DFT results

DFT-HSE06 gives trigonal Mg3 Se2 Te4 Zn3 (P3m1) a unit cell volume of 346.3 Å³ and a number of atoms in the cell of 12.
BEEF-vdW gives orthorhombic Ca1 Cd2 S1 Se2 (Imm2) a conventional cell volume (12 atoms) of 371.7 Å³.
r2SCAN+rVV10 gives orthorhombic Ba2 In1 O1 (Cmcm) a volume of the unit cell (16 atoms) of 459.8 Å³.
r2SCAN+D3 predicts that B2 ErAu has a cell volume of 43.46 Å³, a number of formula units Z of 1 and a volume per atom of 21.73 Å³.